Simulation summary

Within r2SCAN meta-GGA, the Sc-Ni-Pd compound Sc$_5$NiPd$_2$ (space group #55) is found to have an interband imaginary permittivity ε″ at 0.5 eV of 65, an interband imaginary permittivity ε″ at 0.75 eV of 41, an interband imaginary permittivity ε″ at 1 eV of 36, an interband imaginary permittivity ε″ at 1.25 eV of 31, an interband imaginary permittivity ε″ at 1.5 eV of 22 and an interband imaginary permittivity ε″ at 2 eV of 14. Within G0W0+BSE, C$_{14}$H$_{14}$N$_4$O$_4$ (space group #2) is found to have an E$_B$ of the lowest-lying direct exciton of 2.656 eV. Within r2SCAN meta-GGA, B2 Ba1 Se4 (space group #87) is found to have a V$_{zz}$ at the Ba nucleus of 13.5 ×10²¹ V/m², an EFG asymmetry parameter η at the Ba site of 0.00, a Ba quadrupolar coupling magnitude of 76.9 MHz, a maximum barium nuclear quadrupole resonance (NQR) frequency of 38.4 MHz, a V$_{zz}$ at the B nucleus of 0.00 ×10²¹ V/m² and a V$_{zz}$ at the Se nucleus of -26.0 ×10²¹ V/m². MoBC (space group Cmcm) was studied in r2SCAN meta-GGA, where its V/N equals 8.9 Å3/atom. Within r2SCAN meta-GGA, Ti$_4$P$_3$/SiGe(001) is found to have an interfacial energy of 1.19 J m⁻². Within HSE06 hybrid DFT, Ce1 K2 O12 Te3 (space group #166) is found to have a calculated direct band gap of 3.48 eV, a calculated SOC-corrected band gap of 3.45 eV and a calculated minimum vertical band gap in the presence of SOC of 3.45 eV. CoNi (space group R-3m) was studied in r2SCAN meta-GGA, where its product of resistivity and electron mean free path along the least favourable axis equals 7.42 ×10⁻¹⁶ Ω m² and its degree of spin polarization of the current equals 30 %. TaW3 (space group Cmmm) was studied in r2SCAN meta-GGA, where its real part ε$_1$ of the complex permittivity for 633 nm light equals -3.0 and its dielectric loss factor ε″ at 633 nm wavelength equals 25. TiWS3Se (space group P3m1) was studied in r2SCAN meta-GGA (remark: doubtful: it includes the strain energy of another functional's geometry), where its enthalpy of formation equals -1.03 eV per atom. lithium zinc aluminum oxide (LiZn$_2$AlO$_4$) (space group #121) was studied in LC-ωPBE, where its calculated band gap E$_g$ equals 9.76 eV. Within GGA-PBEsol, Hf1 S3 Se3 Zr2 (space group #156) is found to have a hole conductivity effective mass (directional harmonic mean) of 0.290 m_e. Within PBEsol+DMFT, iron(II) molybdate (space group Cmcm) is found to have a maximum dynamically screened moment of a d shell in the paramagnetic state of 3.803 Bohr magnetons and a largest instantaneous d-shell magnetic moment of 3.835 Bohr magnetons.